DFT results

* C4HN5 (#14): r²SCAN+rVV10 cell volume (Z = 4) 482.4 Å³, volume per atom 12.06 Å³